First-principles data

formula	space group	system	method	remark	result
Na2NiO2	Cmc2_1	-	r2SCAN+U	-	rms displacement at 298 K (O, a) 0.079 Å; rms displacement at 298 K (O, b) 0.091 Å; rms displacement at 298 K (O, c) 0.104 Å
Bi3Mo2O12Sc	C2/c	-	HSE06 with spin-orbit coupling where it matters, over all directions	-	mean electron mass 5.46 electron masses
C5H5Cl3Zr	P2_1/m	at 1.5 GPa	HSE06+D3	-	lattice constant a 6.334 Å; lattice constant b 10.40 Å; lattice constant c 6.542 Å; density 2.247 g/cm³; mean distance to the nearest neighbour 1.443 Å; mean distance from the Zr site to its 8 nearest neighbours 2.425 Å
Cd2CuInSe4	Cm	-	r2SCAN+rVV10	-	shear modulus 17.2 GPa; Young's modulus 46.9 GPa; Poisson ratio 0.36; density 5.69 g/cm³; hydrostatic bulk modulus 56.0 GPa; universal anisotropy index 0.30
Mo2O13V4	P1	-	r2SCAN+U and HSE06	signs depend on the cell's orientation	piezoelectric strain coefficient (d11) 0.6 pC/N; piezoelectric strain coefficient (d12) 0.7 pC/N; piezoelectric strain coefficient (d13) 1.0 pC/N; piezoelectric strain coefficient (d14) -0.6 pC/N; piezoelectric strain coefficient (d15) 4.2 pC/N; piezoelectric strain coefficient (d16) -1.1 pC/N
PdTi	P4/nmm	-	optB88-vdW	doubtful: the average over energy may be far from the value at the Fermi level itself, and can even change the other way	density of states within about 0.2 eV of the Fermi level 1.075 states/eV per atom
CMgNi3	Pm-3m	-	r2SCAN	-	net moment 0.11 μB per atom
CoRhGaAl	F-43m	-	r2SCAN	-	bulk modulus 188 GPa
ordered K1.5Rb1.5H2Cl	C2	-	PET-MAD-S 1.6 (machine-learned potential)	without LO-TO splitting	top optical phonon 635 cm⁻¹
PbSi3Sn4	Amm2	-	MACE-MPA-0 (machine-learned potential)	-	energy of formation 0.21 eV per atom
ordered In0.25Ga0.75P0.25As0.75	Pmm2	-	HSE06	-	calculated band gap 1.20 eV
Ir2PtV3	P4/mmm	-	r2SCAN	-	absorption of a small sphere in water (400 to 700 nm) 8.0 μm²/μm³; absorption of a small sphere in water (700 to 1350 nm) 3.5 μm²/μm³
BeS5Zn4	I-4m2	at 300 K	r2SCAN	-	frequency below which heat is carried (50%) 50 cm-1; frequency below which heat is carried (90%) 100 cm-1
Ga2O5Pb	Cmcm	-	r2SCAN	-	electrons per atom (filled shells, Pb 6s) 0.9; band centre from the valence band top (filled shells, Pb 6s) -6.99 eV; electrons per atom (filled shells, Pb 6p) 0.9; band centre from the valence band top (filled shells, Pb 6p) -3.26 eV; electrons per atom (filled shells, Ga 4s) 0.5; band centre from the valence band top (filled shells, Ga 4s) -5.38 eV
green phase BaCuDy2O5	-	-	r2SCAN	-	elastic constant (C11) 248 GPa; elastic constant (C12) 81.8 GPa; elastic constant (C13) 95.4 GPa; elastic constant (C22) 301 GPa; elastic constant (C23) 71.2 GPa; elastic constant (C33) 195 GPa
AuInPdTi	F-43m	-	r2SCAN	-	states at the Fermi level 0.56 per eV per atom
KSe4Sm	P4/nbm	-	r2SCAN+rVV10	-	distance to the next valence band 0.70 eV
O4PdSr2	I4/mmm	-	r2SCAN	-	nearest neighbours (Pd–O) 1.97 Å; nearest neighbours (Sr–O) 2.43 Å
Ba2Ti2Te5	P2/c	-	r2SCAN	the magnetic order is undecided	net moment 0.22 μB per atom
Cs9Tl4O3	I23	-	r2SCAN	-	mean Bader basin volume (Cs) 41.5 Å³; mean Bader basin volume (Tl) 45.5 Å³; mean Bader basin volume (O) 21.0 Å³
Br4NpTl	C2/c	-	r2SCAN+rVV10	-	field gradient Vzz (Tl) 8.43 ×10²¹ V/m²; field gradient's asymmetry (Tl) 0.66
F6PdV	P-1	-	r2SCAN+U	-	energy of formation -2.42 eV per atom
tetragonal Zr3GeO8 (001)/rhombohedral antimony triiodide (10-11)	-	-	r2SCAN+rVV10	-	work of separation 0.41 J/m²; shortest distance across 2.04 Å; interface dipole -0.27 eV
Co4Pt3	Cmmm	-	r2SCAN	-	largest atomic moment 2.18 μB; magnetisation 1.16 T; size of the spin polarisation at Fermi level 62 %; lead of parallel spins over the best other order 7 meV per magnetic atom